Task: estimate the r²SCANh result for La3SbN2 (Pmmn, orthorhombic).
Answer: unit-cell volume 294.7 Å³, number of atoms in the cell 12 and volume per atom 24.56 Å³

Q: What does MS0 give for Cs3Rb2AuSbAs (R3m, rhombohedral)?
A: The unit cell volume (hexagonal axes, Z = 3) is 997.0 Å³ and the volume per atom is 41.54 Å³.